Simulation summary

We ran DFT-r2SCAN on a (112)-oriented surface of LiMg6ScO8 [P4/mmm, No. 123] and found that its specific surface energy is 2.75 J m⁻².